La2Ni3CuP4 (P-4m2)
functional: r²SCAN
E<sub>hull</sub>: 0.0 meV per atom
cohesive energy of the solid: 4.95 eV atom⁻¹
electronic density of states at the Fermi level N(E<sub>F</sub>): 0.31 per eV per atom
unenhanced Sommerfeld coefficient γ: 7.4 mJ/(mol K²)
calculated density: 6.79 g/cm³

WMo<sub>2</sub> (C2/m, #12)
functional: r²SCAN
E<sub>hull</sub>: 9 meV per atom
cohesive energy of the solid: 6.41 eV atom⁻¹
electronic density of states at the Fermi level N(E<sub>F</sub>): 0.48 per eV per atom
unenhanced Sommerfeld coefficient γ: 3.42 mJ/(mol K²)
calculated density: 13.22 g/cm³
heat of formation with spin-orbit effects included: 0.009 eV atom⁻¹

La<sub>4</sub>MgNi<sub>2</sub> (Cc, #9)
functional: r²SCAN
E<sub>hull</sub>: 71 meV per atom
cohesive energy of the solid: 3.97 eV atom⁻¹
electronic density of states at the Fermi level N(E<sub>F</sub>): 0.94 per eV per atom
unenhanced Sommerfeld coefficient γ: 15.61 mJ/(mol K²)
calculated density: 6.00 g/cm³

Ta<sub>4</sub>AuGaC<sub>2</sub> (P-6m2, #187)
functional: r²SCAN
E<sub>hull</sub>: 37 meV per atom
cohesive energy of the solid: 7.21 eV atom⁻¹
electronic density of states at the Fermi level N(E<sub>F</sub>): 0.34 per eV per atom
unenhanced Sommerfeld coefficient γ: 6.40 mJ/(mol K²)
calculated density: 14.55 g/cm³
heat of formation with spin-orbit effects included: -0.551 eV atom⁻¹

ZnAuTe<sub>2</sub> (I-42d, #122)
functional: r2SCAN+rVV10
E<sub>hull</sub>: 132 meV per atom
cohesive energy of the solid: 2.80 eV atom⁻¹
electronic density of states at the Fermi level N(E<sub>F</sub>): 0.66 per eV per atom
unenhanced Sommerfeld coefficient γ: 6.20 mJ/(mol K²)
calculated density: 7.48 g/cm³
heat of formation with spin-orbit effects included: -0.175 eV atom⁻¹

CdInPSe (R3m, #160)
functional: PBEsol
lowest optical phonon frequency at Γ (imaginary shown as negative): 41.45 1/cm
average linear thermal expansion coefficient at room temperature: 4.821 ppm/K
average Grüneisen parameter at room temperature: 0.587
isobaric heat capacity at room temperature: 93.68 J/(mol K)
entropy at 298.15 K: 149.52 J/(mol K)

CuBi<sub>2</sub>S<sub>4</sub> (C2/m, #12)
functional: PBEsol+DMFT
electronic specific heat coefficient: 10.864 mJ/(mol K²)

Pt<sub>2</sub>HfO<sub>6</sub> (P4<sub>2</sub>/mnm, #136)
functional: r2SCAN, quasi-harmonic to first order, at constant pressure, with the electrons' part, if any
C<sub>P</sub> (r²SCAN, T = 300 K): 164.7 J/(mol K)

ScIr4Zn8 (I4/mmm)
functional: r²SCAN
E<sub>hull</sub>: 67 meV per atom
cohesive energy of the solid: 3.76 eV atom⁻¹
electronic density of states at the Fermi level N(E<sub>F</sub>): 0.35 per eV per atom
unenhanced Sommerfeld coefficient γ: 10.8 mJ/(mol K²)
calculated density: 11.18 g/cm³
heat of formation with spin-orbit effects included: -0.340 eV atom⁻¹

Ni7Sn (Fm-3m), at 3 GPa
functional: PBEsol+DMFT
electronic specific heat coefficient: 75.928 mJ/(mol K²)

ScCo<sub>3</sub>Ru<sub>3</sub>P<sub>4</sub> (P-6m2, #187)
functional: r²SCAN
E<sub>hull</sub>: 18 meV per atom
cohesive energy of the solid: 5.36 eV atom⁻¹
electronic density of states at the Fermi level N(E<sub>F</sub>): 0.47 per eV per atom
unenhanced Sommerfeld coefficient γ: 12.2 mJ/(mol K²)
calculated density: 7.82 g/cm³

LaNi<sub>2</sub>GeSb (P4/nmm, #129)
functional: r2SCAN+rVV10, harmonic
r2SCAN first phonon gap ω<sub>top</sub>/ω<sub>bottom</sub> (no gap = 1): 1
E<sub>ZPE</sub> (r2SCAN): 28.3 meV per atom
vibrational entropy S<sub>vib</sub> at 298 K (r2SCAN): 177.5 J/(mol K)

Zr<sub>2</sub>MnB<sub>4</sub> (Immm, #71)
functional: PBEsol+DMFT
electronic specific heat coefficient: 46.060 mJ/(mol K²)

CsNbNiSe<sub>3</sub> (P2<sub>1</sub>/m, #11)
functional: r2SCAN+rVV10
E<sub>hull</sub>: 10 meV per atom
cohesive energy of the solid: 4.44 eV atom⁻¹
electronic density of states at the Fermi level N(E<sub>F</sub>): 0.08 per eV per atom
unenhanced Sommerfeld coefficient γ: 1.14 mJ/(mol K²)
calculated density: 5.79 g/cm³

MgScTi4Co6 (I4/mmm), at 15 GPa
functional: PBEsol+DMFT
electronic specific heat coefficient: 35.30 mJ/(mol K²)

Mo<sub>4</sub>ZrN<sub>4</sub> (I4/m, #87)
functional: PBEsol+DMFT
electronic specific heat coefficient: 11.430 mJ/(mol K²)

Mo<sub>6</sub>AlGe (Pm-3, #200)
functional: PBEsol
average linear thermal expansion coefficient at room temperature: 5.977 ppm/K
average Grüneisen parameter at room temperature: 1.735
isobaric heat capacity at room temperature: 185.60 J/(mol K)
entropy at 298.15 K: 213.60 J/(mol K)

HfZr3 (P63/mmc)
functional: r²SCAN
E<sub>hull</sub>: 34 meV per atom
cohesive energy of the solid: 5.85 eV atom⁻¹
electronic density of states at the Fermi level N(E<sub>F</sub>): 0.70 per eV per atom
unenhanced Sommerfeld coefficient γ: 6.60 mJ/(mol K²)
calculated density: 8.08 g/cm³
heat of formation with spin-orbit effects included: 0.009 eV atom⁻¹

MoNi4P (P21/m)
functional: PET-OMat, harmonic, on a structure that the potential relaxed and DFT didn't
upper edge divided by lower edge of the lowest-frequency gap in the phonon spectrum computed with a machine-learning force field (1 without a gap): 1.13
MLIP zero-point energy E<sub>ZPE</sub>: 40.0 meV per atom
vibrational entropy at 298 K by a learned potential: 163.8 J/(mol K)

Zr6C5 (C2/c)
functional: r²SCAN
E<sub>hull</sub>: 0.0 meV per atom
cohesive energy of the solid: 7.54 eV atom⁻¹
electronic density of states at the Fermi level N(E<sub>F</sub>): 0.26 per eV per atom
unenhanced Sommerfeld coefficient γ: 6.6 mJ/(mol K²)
calculated density: 6.39 g/cm³

ordered Mg<sub>0.5</sub>Zn<sub>0.5</sub>Cu (P4/mmm, #123)
functional: r²SCAN
E<sub>hull</sub>: 69 meV per atom
cohesive energy of the solid: 2.84 eV atom⁻¹
electronic density of states at the Fermi level N(E<sub>F</sub>): 0.25 per eV per atom
unenhanced Sommerfeld coefficient γ: 1.16 mJ/(mol K²)
calculated density: 6.54 g/cm³

Co4Cu5 (I4/mmm)
functional: PBEsol+DMFT
electronic specific heat coefficient: 135.27 mJ/(mol K²)

Mg<sub>4</sub>Ni<sub>5</sub>Bi<sub>4</sub> (R3m, #160)
functional: r²SCAN
E<sub>hull</sub>: 54 meV per atom
cohesive energy of the solid: 3.16 eV atom⁻¹
electronic density of states at the Fermi level N(E<sub>F</sub>): 0.46 per eV per atom
unenhanced Sommerfeld coefficient γ: 14.0 mJ/(mol K²)
calculated density: 8.45 g/cm³
heat of formation with spin-orbit effects included: -0.097 eV atom⁻¹

VAl (Cmmm)
functional: PBEsol
lowest optical phonon frequency at Γ (imaginary shown as negative): 215.0 1/cm
average linear thermal expansion coefficient at room temperature: 8.915 ppm/K
average Grüneisen parameter at room temperature: 1.542
isobaric heat capacity at room temperature: 45.00 J/(mol K)
entropy at 298.15 K: 45.52 J/(mol K)